DFT (r2SCAN) run on a-NiWZr (atomic ratio Ni:W:Zr = 67:17:16) (remark: a learned potential made the glass; some cells are partly ordered) finished: DOS at EF = 0.81 per eV per atom, noninteracting Sommerfeld coefficient = 2.3 ×10⁻⁴ k_B/K per atom
DFT (r2SCAN) run on tetragonal TiPd4Zn3 intermetallic (I4/mmm) finished: energy above hull (E_hull) = 7 meV per atom, cohesive energy (E_coh) = 3.80 eV/atom, density of states at the Fermi energy = 0.27 per eV per atom, bare electronic specific heat coefficient γ = 5.12 mJ/(mol K²), mass density = 9.74 g/cm³
DFT (r2SCAN) run on tetragonal CaScRh2 intermetallic (P4/mmm) finished: energy above hull (E_hull) = 20 meV per atom, cohesive energy (E_coh) = 4.97 eV/atom, density of states at the Fermi energy = 0.34 per eV per atom, bare electronic specific heat coefficient γ = 3.20 mJ/(mol K²), mass density = 6.69 g/cm³
DFT (r2SCAN) run on orthorhombic lanthanum bismuth copper sulfide (La2BiCuS5) (Pnma) finished: phonon entropy at 50 K = 42.3 J/(mol K), phonon entropy at 100 K = 117.0 J/(mol K), phonon entropy at 200 K = 237.6 J/(mol K), phonon entropy at 298 K = 318.6 J/(mol K), phonon entropy at 600 K = 470.7 J/(mol K), phonon entropy at 1000 K = 584.1 J/(mol K)
DFT (r2SCAN) run on tetragonal strontium palladium tin silicide (Sr2Pd4SnSi3) (P-4m2) finished: energy above hull (E_hull) = 45 meV per atom, cohesive energy (E_coh) = 4.44 eV/atom, density of states at the Fermi energy = 0.44 per eV per atom, bare electronic specific heat coefficient γ = 10.3 mJ/(mol K²), mass density = 6.81 g/cm³, formation energy with SOC = -0.715 eV/atom
DFT (r2SCAN) run on tetragonal V3Zn2 intermetallic (I4/mmm) finished: energy above hull (E_hull) = 0.0 meV per atom, cohesive energy (E_coh) = 3.48 eV/atom, density of states at the Fermi energy = 0.64 per eV per atom, bare electronic specific heat coefficient γ = 7.55 mJ/(mol K²), mass density = 6.87 g/cm³
r²SCAN+rVV10 run on tetragonal mercury protactinium bromide (Hg2PaBr5) (I4/mmm) finished: energy above hull (E_hull) = 94 meV per atom, cohesive energy (E_coh) = 3.05 eV/atom, density of states at the Fermi energy = 0.62 per eV per atom, bare electronic specific heat coefficient γ = 11.68 mJ/(mol K²), mass density = 5.84 g/cm³, formation energy with SOC = -1.079 eV/atom
r²SCAN+U, quasi-harmonic to first order, at constant pressure, with the electrons' part, if any run on AlTi(BO3)2 (R-3) finished: Cp(300 K) from r2SCAN+U = 148 J/(mol K)
r²SCAN+rVV10 run on tetragonal Sr2Ag4Sb3As (P-4m2) finished: energy above hull (E_hull) = 54 meV per atom, cohesive energy (E_coh) = 3.29 eV/atom, density of states at the Fermi energy = 0.30 per eV per atom, bare electronic specific heat coefficient γ = 7.1 mJ/(mol K²), mass density = 7.02 g/cm³, formation energy with SOC = -0.484 eV/atom
r²SCAN+rVV10, harmonic run on rhombohedral thallium promethium iodide (TlPm2I2) (R-3m) finished: highest phonon frequency calculated with r2SCAN = 152 cm-1, vibrational entropy S_vib at 298 K (r2SCAN) = 247.5 J/(mol K), largest imaginary phonon frequency from dispersion-corrected r2SCAN (given as negative, 0 if none) = 0 cm-1
PBEsol+DMFT run on HfCo2In (Fm-3m) finished: γ = 30.976 mJ/(mol K²)
DFT (r2SCAN) run on orthorhombic La2YRhAl3Si2 (Amm2) finished: energy above hull (E_hull) = 43 meV per atom, cohesive energy (E_coh) = 4.98 eV/atom, density of states at the Fermi energy = 0.33 per eV per atom, bare electronic specific heat coefficient γ = 7.11 mJ/(mol K²), mass density = 5.27 g/cm³